GGA-PBEsol predicts that intermetallic Mn2Bi3 (#167) has a volume of the conventional unit cell (hexagonal axes) of 715.0 Å³ and a number of formula units Z of 6.

GGA-PBEsol predicts that Al6P2As3Sb (#156) has a cell volume of 218.5 Å³ and a number of formula units Z of 1.